At the r²SCAN level, YMg2Rh3 (P-3m1) shows a volume of 16.5 Å³/atom. At the r2SCAN+rVV10 level, PtGeS (#31) shows a volume of 17.5 Å³/atom.